YMn₂Sb₂ (space group P-3m1) by GGA-PBEsol → conventional cell volume (5 atoms) 114.1 Å³